Simulation summary

Cu2InNi (space group P4/mmm, #123) | DFT (r2SCAN) | cell volume (Z = 1): 53.58 Å³